[r2SCAN+U+rVV10] trigonal Cl2 H2 Mg1 Mn1 O2 in P3m1: in-plane (ab) electron effective mass = 0.44 m₀, electron mass parallel to the c-axis = 0.37 m₀
[r2SCAN+rVV10] Cs3Pr2TmS6 in C2/m: b-axis electron effective mass = 0.47 m₀, electron effective mass at 5° from the a axis = 0.48 m₀, m_e* at 5° from the ab-plane normal = 0.60 m₀